Calculated properties

formula  space group  functional  heat capacity at constant pressure at 300 K by PBEsol [J/(mol K)]
Hf3SnO8  P1  PBEsol, quasi-harmonic to first order, at constant pressure, with the electrons' part, if any  230